DFT results

BaZnAsF (P4/nmm) was studied in r²SCAN, where its unit cell volume (Z = 2) equals 171.4 Å³ and its volume per atom equals 21.43 Å³.

15R-SiC (R3m) was studied in SevenNet-0 (machine-learned potential), where its unit cell volume (hexagonal axes) equals 314.9 Å³ and its number of formula units Z equals 15.

TlCu<sub>2</sub>Se<sub>2</sub> (I4/mmm) was studied in r²SCAN, where its unit cell volume (Z = 2) equals 212.8 Å³.

Ru3CuAl2 (P3m1) was studied in r²SCAN, where its unit cell volume equals 81.10 Å³ and its number of formula units Z equals 1.

Hf<sub>2</sub>In<sub>5</sub> (P4/mbm) was studied in r²SCAN, where its unit cell volume equals 324.9 Å³ and its number of formula units Z equals 2.

La<sub>2</sub>TaNbO<sub>8</sub> (P2) was studied in PBEsol, where its unit cell volume equals 162.2 Å³ and its number of formula units Z equals 1.

Sr<sub>2</sub>N<sub>2</sub>I (C2/c) was studied in r²SCAN, where its unit cell volume equals 467.6 Å³ and its number of atoms in the cell equals 20.

δ-VN was studied in LDA, where its unit cell volume (Z = 4) equals 66.11 Å³.

Al<sub>5</sub>As<sub>3</sub>Sb<sub>2</sub> (R3m) was studied in PET-MAD-S 1.6 (machine-learned potential), where its unit cell volume (hexagonal axes) equals 764.7 Å³, its number of atoms in the cell equals 30 and its volume per atom equals 25.49 Å³.

Ta<sub>3</sub>MoC<sub>4</sub> (Pm-3m) was studied in MS2, where its unit cell volume (8 atoms) equals 86.70 Å³.

Within r2SCAN+D3(BJ)-ATM, SrTaF<sub>7</sub> (P2<sub>1</sub>/m) is found to have a unit cell volume of 233.5 Å³, a number of atoms in the cell of 18 and a volume per atom of 12.97 Å³.

Mn2Bi3Sb3O14 (R-3m) was studied in PBE+U, where its unit cell volume (hexagonal axes, 66 atoms) equals 888.4 Å³.

Within r²SCAN, RbSiTe2 (Fmm2) is found to have a unit cell volume (Z = 16) of 2639 Å³ and a volume per atom of 41.23 Å³.

Within r²SCAN, rock-salt YbS (Fm-3m) is found to have a unit cell volume (Z = 4) of 171.7 Å³.

BaAg<sub>4</sub>La (F-43m) was studied in HSE06, where its unit cell volume equals 606.8 Å³, its number of atoms in the cell equals 24 and its volume per atom equals 25.28 Å³.

Within PBE, ZnBi<sub>2</sub>TiO<sub>6</sub> (P4/mmm) is found to have a unit cell volume of 123.6 Å³ and a number of formula units Z of 1.

Within PBEsol, ZrIrSi (Pnma) is found to have a unit cell volume (12 atoms) of 189.4 Å³.

Within PBEsol, W<sub>6</sub>AlSi (Pm-3) is found to have a unit cell volume of 119.5 Å³ and a number of formula units Z of 1.

Within rVV10, BeC2 (P42/mnm) is found to have a unit cell volume of 60.53 Å³ and a number of formula units Z of 2.

Within PBE, Hg<sub>3</sub>Zn<sub>3</sub>Te<sub>5</sub>Se (P31m) is found to have a unit cell volume (12 atoms) of 388.6 Å³.

Ca<sub>4</sub>TeSe<sub>3</sub> (P2/c) was studied in r2SCAN+rVV10, where its unit cell volume equals 436.8 Å³ and its number of atoms in the cell equals 16.

TiCu<sub>2</sub>Al (Fm-3m) was studied in MACE-MPA-0 (machine-learned potential), where its unit cell volume (Z = 4) equals 219.8 Å³ and its volume per atom equals 13.74 Å³.

Within PET-MAD-S 1.6 (machine-learned potential), InAlPAs (R3m) is found to have a unit cell volume (hexagonal axes) of 291.5 Å³ and a number of atoms in the cell of 12.

Al<sub>5</sub>InAs<sub>6</sub> (P-31m) was studied in MS1, where its unit cell volume equals 228.6 Å³ and its number of formula units Z equals 1.

Within r²SCAN, Er<sub>3</sub>OS<sub>2</sub>F<sub>3</sub> (Cc) is found to have a unit cell volume (36 atoms) of 538.6 Å³.

Within PBEsol, AlNb2 (P63/mmc) is found to have a unit cell volume of 100.8 Å³ and a number of atoms in the cell of 6.

Within r²SCAN, Ag<sub>2</sub>AcBS<sub>4</sub> (I-42m) is found to have a unit cell volume (Z = 2) of 322.6 Å³.

Within r²SCAN, CaBeBCN (P4/mbm) is found to have a unit cell volume of 210.6 Å³, a number of formula units Z of 4 and a volume per atom of 10.53 Å³.

Pb<sub>2</sub>SbTe<sub>2</sub> (R-3m) was studied in r2SCAN+rVV10, where its unit cell volume (hexagonal axes, 60 atoms) equals 1987 Å³ and its volume per atom equals 33.12 Å³.

Ba3GeS3O2 (Cmm2) was studied in mBEEF, where its unit cell volume (Z = 2) equals 482.3 Å³.

PtGeSb (P2<sub>1</sub>/c) was studied in r²SCAN, where its unit cell volume (12 atoms) equals 247.0 Å³.

6R-CaSi<sub>2</sub> was studied in LAK, where its unit cell volume (hexagonal axes, 18 atoms) equals 395.3 Å³.